| Crystal | Space group | Method | Result |
|---|---|---|---|
| monoclinic Cr2FeNaO8 | C2/m | r2SCAN+U | net moment 0.00 μB per formula unit |
| orthorhombic Au2RuReNb2 | Pmma | r2SCAN | net magnetic moment 0.00 μB/formula unit |